DFT results

r2SCAN gives the Mn-Ir-Rh compound Mn2Ir5Rh5 (#51) ((2,2) superlattice) (remark: doubtful: it includes the strain energy of another functional's geometry) a formation energy from the elements of -0.14 eV atom⁻¹.
r2SCAN predicts that the Zr-Pt-In compound Zr2Pt9In (#123) has a formation energy from the elements of -0.92 eV atom⁻¹.
HSE06 gives Os2TaAl (Fm-3m) a formation energy from the elements of -0.78 eV atom⁻¹.
revPBE predicts that sylvanite (AgAuTe4) has a formation energy from the elements of -0.08 eV atom⁻¹.
r2SCAN+rVV10 predicts that the bismuth iridium sulfide BiIrS (#198) has a formation energy from the elements of -0.36 eV atom⁻¹.
r2SCAN gives the rubidium thorium technetium nitride RbThTcN4 (#11) a formation energy from the elements of -0.80 eV atom⁻¹.
r2SCAN, corrected for spin-orbit coupling gives half-Heusler LuPtBi (#216) a formation energy from the elements of -1.04 eV atom⁻¹.
r2SCAN predicts that the palladium copper phosphide PdCuP (#216) has a formation energy from the elements of -0.23 eV atom⁻¹.
r2SCAN+rVV10 gives ZnIn5Se8 (F-43m) a formation energy from the elements of -0.66 eV atom⁻¹.
r2SCAN gives CaCoSi2 (Cmcm) a formation energy from the elements of -0.52 eV atom⁻¹.
r2SCAN gives Ba3Cu4Si2 (C2/m) a formation energy from the elements of -0.23 eV atom⁻¹.
r2SCAN+rVV10 gives KNa3Mg2Si2S8 (P422) a formation energy from the elements of -1.25 eV atom⁻¹.
HSE06 predicts that ordered FeSn0.8Si0.2 (#123) (remark: doubtful: it includes the strain energy of another functional's geometry) has a formation energy from the elements of 0.60 eV atom⁻¹.
r2SCAN+U gives Co2Mn3Cr3O16 (Cm) a formation energy from the elements of -1.60 eV atom⁻¹.
r2SCAN predicts that the magnesium silicide MgSi3 (#147) has a formation energy from the elements of 0.03 eV atom⁻¹.
HSE06 gives the Zr-Ni compound Zr3Ni (#63) (remark: doubtful: it includes the strain energy of another functional's geometry) a formation energy from the elements of -0.21 eV atom⁻¹.
r2SCAN predicts that In3N2P (Cmc21) has a formation energy from the elements of -0.14 eV atom⁻¹.
PET-MAD-S 1.6 (machine-learned potential) predicts that the francium potassium lutetium iodide Fr2KLuI6 (#225) has a formation energy from the elements of -1.82 eV atom⁻¹.
r2SCAN predicts that CaCuGe3 (I4mm) has a formation energy from the elements of -0.28 eV atom⁻¹.
r2SCAN predicts that SrCuOSe (#186) has a formation energy from the elements of -1.55 eV atom⁻¹.
r2SCAN gives Zr4SnN3 (P63/mmc) a formation energy from the elements of -1.58 eV atom⁻¹.
PBEsol gives TiCoGe2Si2 (#160) a formation energy from the elements of -0.36 eV atom⁻¹.
r2SCAN predicts that Y4Co16B3C (#187) has a formation energy from the elements of -0.17 eV atom⁻¹.
r2SCAN predicts that the lanthanum ruthenium arsenide LaRu2As2 (#139) has a formation energy from the elements of -0.87 eV atom⁻¹.